## Cu$_2$La$_3$Si$_4$ in C2/m
DFT-r2SCAN results
unit cell volume (18 atoms): 386.8 Å³

## V$_3$Cr in P4/nmm
DFT-r2SCAN results
unit cell volume (8 atoms): 101.7 Å³